First-principles data

* zirconium titanium arsenide Zr3Ti4As4 (Immm): r2SCAN meta-GGA ħω_p (intraband, unscreened) 2.78 eV, smallest principal Drude plasma energy ħω_p 2.64 eV, lowest plasmon frequency 18.82 eV, percentage of solar radiation absorbed by an opaque slab 47 %, T_lum (film thickness 10 nm) 26 %, bandwidth of hyperbolic dispersion 0.00 eV
* V5W4Pd intermetallic (P4/mmm): r2SCAN meta-GGA ħω_p (intraband, unscreened) 4.62 eV, smallest principal Drude plasma energy ħω_p 3.53 eV, lowest plasmon frequency 23.31 eV, plasmonic quality factor −ε_1/ε_2 at 633 nm 0.29, percentage of solar radiation absorbed by an opaque slab 35 %, T_lum (film thickness 10 nm) 20 %
* CoPdZn2 intermetallic (P4/mmm): r2SCAN meta-GGA ħω_p (intraband, unscreened) 5.99 eV, smallest principal Drude plasma energy ħω_p 5.70 eV, lowest plasmon frequency 12.68 eV, plasmonic quality factor −ε_1/ε_2 at 633 nm 0.33, percentage of solar radiation absorbed by an opaque slab 38 %, T_lum (film thickness 10 nm) 33 %
* silver gold antimonide AgAuSb4 (P2/m): r2SCAN+rVV10 ħω_p (intraband, unscreened) 7.44 eV, smallest principal Drude plasma energy ħω_p 7.09 eV, lowest plasmon frequency 15.61 eV, plasmonic quality factor −ε_1/ε_2 at 633 nm 1.1, percentage of solar radiation absorbed by an opaque slab 19 %, T_lum (film thickness 10 nm) 11 %